a hydrogen-like model (on r2SCAN's band mass) gives P_Ge in diamond-cubic Ge (No. 227) (remark: a hydrogen-like estimate) a HSE06 trap depth of the deepest defect level, relative to the nearest band edge of 0.00 eV and a HSE06 depth of the P donor level below the CBM of 0.00 eV.